Ti4GeSi3 (space group P21/m) was studied in r²SCAN, where its unit cell volume (16 atoms) equals 240.5 Å³ and its volume per atom equals 15.03 Å³.

Zn3Pt3Si2 (space group Pmmm) was studied in LDA, where its unit cell volume (Z = 1) equals 108.4 Å³ and its volume per atom equals 13.55 Å³.

Ga4As3N (space group P-43m) was studied in GGA-PBEsol, where its unit cell volume (8 atoms) equals 154.8 Å³.

VWB4 (space group Pmmm) was studied in r²SCAN, where its unit cell volume equals 49.66 Å³, its number of atoms in the cell equals 6 and its volume per atom equals 8.277 Å³.

Within r2SCAN+rVV10, RuVO2F6 (space group Amm2) is found to have a unit cell volume of 234.2 Å³ and a number of atoms in the cell of 20.

Within MACE-MPA-0 (machine-learned potential), Pb2BiTaO6 (space group C2/m) is found to have a unit cell volume (Z = 2) of 309.9 Å³.

Within r²SCAN, LiBiPd2O4 (space group P4/nmm) is found to have a unit cell volume of 208.2 Å³ and a number of formula units Z of 2.

Cs2Ag2Cu2TaVTe8 (space group P21) was studied in r2SCAN+rVV10, where its unit cell volume (Z = 2) equals 1046 Å³.

Within r²SCAN, LiTaOS (space group R-3m) is found to have a unit cell volume (hexagonal axes) of 296.4 Å³ and a number of formula units Z of 6.

Zr3NbGa2C2 (space group P3m1) was studied in r²SCAN, where its unit cell volume equals 130.3 Å³ and its number of formula units Z equals 1.

stannite-type copper cadmium tin selenide was studied in LDA, where its unit cell volume (16 atoms) equals 375.5 Å³.

Within r²SCAN, La2MgAl (space group P4/mmm) is found to have a unit cell volume (4 atoms) of 118.5 Å³.

Ag2Cu3 (space group R-3m) was studied in HSE, where its unit cell volume (hexagonal axes) equals 217.7 Å³ and its number of formula units Z equals 3.

MgSnO2 (space group P4mm) was studied in rev-vdW-DF2, where its unit cell volume equals 71.82 Å³ and its number of formula units Z equals 1.

Within r²SCAN, TiCuIn (space group P63/mmc) is found to have a unit cell volume (6 atoms) of 100.1 Å³ and a volume per atom of 16.68 Å³.

Within BEEF-vdW, In2AlGaSe4 (space group P1) is found to have a unit cell volume of 243.3 Å³ and a number of formula units Z of 1.

HgZnS2 (space group P3m1) was studied in GGA-PBEsol, where its unit cell volume equals 88.80 Å³ and its number of atoms in the cell equals 4.

CePtSi (space group I41md) was studied in r²SCAN, where its unit cell volume equals 248.6 Å³ and its number of formula units Z equals 4.

Within r²SCAN, Sr2IrIn (space group Amm2) is found to have a unit cell volume (Z = 2) of 245.3 Å³ and a volume per atom of 30.66 Å³.

Within GGA-PBEsol, Lu3NiGa2Ge3 (space group P-62m) is found to have a unit cell volume (9 atoms) of 161.6 Å³.

Within r2SCAN+rVV10, Mg5MnSb4 (space group P3m1) is found to have a unit cell volume (10 atoms) of 254.2 Å³.

Ta5VCr2 (space group I4/mmm) was studied in GGA-PBEsol, where its unit cell volume equals 247.6 Å³ and its number of formula units Z equals 2.

Within r²SCAN, CaB2C4 (space group Amm2) is found to have a unit cell volume (14 atoms) of 158.6 Å³ and a volume per atom of 11.33 Å³.

Within HSEsol, Pb7CdSn24Te32 (space group R3m) is found to have a unit cell volume (hexagonal axes) of 6048 Å³, a number of formula units Z of 3 and a volume per atom of 31.50 Å³.